Q: What does N12 give for MnNi2Ga in Fm-3m?
A: The net magnetic moment is 3.78 μB/formula unit.

Task: estimate the DFT (r2SCAN) result for LiNOSi in Pca2_1, orthorhombic.
Answer: net moment 0.00 μB/formula unit

Task: estimate the DFT (r2SCAN) result for PtBeSi in F-43m.
Answer: total spin moment 0.00 μB per formula unit

Task: estimate the DFT (r2SCAN) result for K3CaNp2O9 in P-3m1.
Answer: magnetic moment 0.00 μB/formula unit